Within r²SCAN, cubic elemental iron (space group Fd-3m) is found to have a 400–700 nm absorption cross section per volume of a sphere in water in the small-particle limit of 15 μm²/μm³ and a 700–1350 nm absorption cross section per volume of a sphere in water in the small-particle limit of 4.7 μm²/μm³.

Within r²SCAN, Pt12Sn3Bi (space group P4/mmm) is found to have a 400–700 nm absorption cross section per volume of a sphere in water in the small-particle limit of 8.9 μm²/μm³ and a 700–1350 nm absorption cross section per volume of a sphere in water in the small-particle limit of 2.1 μm²/μm³.